First-principles data

At the r²SCAN level, Mg5Au6Al (Immm) shows a ΔE_hull of 6 meV atom⁻¹, an E_coh per atom of 3.30 eV atom⁻¹, a density of states at the Fermi level of 0.26 per eV per atom, a band value of the electronic specific heat coefficient of 7.4 mJ/(mol K²), a ρ of 10.68 g/cm^3 and a formation energy with SOC of -0.591 eV atom⁻¹.
According to r²SCAN, La12Ir6Sn (Im-3) has a ΔE_hull of 65 meV atom⁻¹, an E_coh per atom of 5.59 eV atom⁻¹, a density of states at the Fermi level of 0.49 per eV per atom, a band value of the electronic specific heat coefficient of 21.7 mJ/(mol K²), a ρ of 8.58 g/cm^3 and a formation energy with SOC of -0.661 eV atom⁻¹.